Calculated properties

compound, symmetry, functional, result
ZnWN2, P63/mmc, r2SCAN meta-GGA, unit cell volume 78.64 Å³; number of atoms in the cell 8; volume per atom 9.830 Å³
Cd3HgZnTe5, Cm, r2SCAN meta-GGA, unit cell volume 677.0 Å³; number of formula units Z 2
Sc3Zn4Si2, P-62m, MACE-MPA-0 (machine-learned potential), unit cell volume (Z = 1) 150.7 Å³
o-lithium tetrahydridoborate, -, vdW-DF-cx, unit cell volume (24 atoms) 207.1 Å³
ZrHfMo2Si4, Pmm2, PET-OMat-S (machine-learned potential), unit cell volume (8 atoms) 131.2 Å³
LaMnF6, P21/m, r2SCAN+U, unit cell volume (16 atoms) 216.0 Å³
URuB4, Cmmm, r2SCAN meta-GGA, unit cell volume (Z = 4) 245.0 Å³
Bi2TaPO8, P2/c, DFT (PBEsol), unit cell volume 343.3 Å³; number of atoms in the cell 24; volume per atom 14.30 Å³
Sr16V12O39, P1, r2SCAN+U, unit cell volume 836.2 Å³; number of formula units Z 1
LaMnGe3, Cmmm, r2SCAN meta-GGA, unit cell volume (Z = 4) 422.4 Å³; volume per atom 21.12 Å³
In4Ga4As7P, Pm, DFT (PBE), unit cell volume 418.2 Å³; number of atoms in the cell 16
Cd2Zn3Se3Te2, R3m, vdW-DF-cx, "unit cell volume (hexagonal axes, 30 atoms) 842.0 Å³; volume per atom 28.07 Å³"
GeO2, Pa-3, MACE-MPA-0 (machine-learned potential), unit cell volume 108.5 Å³; number of formula units Z 4
WTiS2Se2, P3m1, rev-vdW-DF2, unit cell volume (Z = 1) 118.2 Å³
InHF2, P4/mmm, PET-OMAD-S (machine-learned potential), unit cell volume 65.45 Å³; number of formula units Z 1
chalcopyrite silver selenogallate, -, B3LYP, unit cell volume 423.9 Å³; number of atoms in the cell 16
Cu6Zn8Ge, R-3, r2SCAN meta-GGA, "unit cell volume (hexagonal axes, 45 atoms) 639.0 Å³"
Co2PdNi2, R-3m, DFT (PBEsol), unit cell volume (hexagonal axes) 171.6 Å³; number of formula units Z 3
N, Immm, HSE06+D3, unit cell volume 85.32 Å³; number of atoms in the cell 4
SnPb2ZnSeTe3, Pm, PET-MAD-S 1.6 (machine-learned potential), unit cell volume (8 atoms) 262.3 Å³; volume per atom 32.79 Å³
MgPdAl, Imma, r2SCAN+rVV10, unit cell volume (12 atoms) 197.0 Å³
NbAg, Cmme, DFT (PBEsol), unit cell volume 136.2 Å³; number of atoms in the cell 8; volume per atom 17.02 Å³
Ba2NF, P-3m1, r2SCAN meta-GGA, unit cell volume (4 atoms) 88.69 Å³; volume per atom 22.17 Å³
TiIrO4, Cmmm, MACE-MPA-0 (machine-learned potential), unit cell volume (Z = 2) 133.1 Å³